Rb2LiInBr2Cl4 (space group P-1) by r2SCAN+D4 → mean clamped-ion dielectric constant 2.791, mean long-wavelength refractive index 1.671
Mg₂Zn₄Se₅Te (space group P3m1) by PBEsol (remark: doubtful) → mean clamped-ion dielectric constant 6.682, mean long-wavelength refractive index 2.585
Li₆SbAs (space group P6̄m2), SL with (m, n) = (1, 1) by PBEsol → mean clamped-ion dielectric constant 8.044, mean long-wavelength refractive index 2.836
ZnPInS₄ (space group Imma) by PBEsol (remark: doubtful) → mean clamped-ion dielectric constant 11.18, mean long-wavelength refractive index 3.344
BiGaO₃ (space group Cm) by LDA → mean clamped-ion dielectric constant 5.500, mean long-wavelength refractive index 2.345
thortveitite (scandium pyrosilicate) (space group C2/m) by r2SCAN → mean clamped-ion dielectric constant 3.335, mean long-wavelength refractive index 1.826; vs expt.: refractive index = 1.756 (thortveitite, single crystal, at 589 nm, least principal value)